Formula & Symmetry & System & Functional & Result \\
\hline
B2 rhodium aluminide & Pm-3m, No. 221 & (100)-oriented surface, terminated by a half layer of Al, with Rh beneath & r2SCAN & surface energy 2.48 J m-2 \\
rhombohedral LaGaO3 & R-3c & +1.2% biaxial strain in the (0001) plane & r2SCAN & lowest optical-branch frequency at the BZ center (negative for an imaginary mode) 59.97 1/cm; mean electronic dielectric constant ε$_{∞}$ 4.666; direction-averaged n(0) 2.160; birefringence n$_{∥}$ − n$_{⊥}$ relative to the optic axis -0.060 \\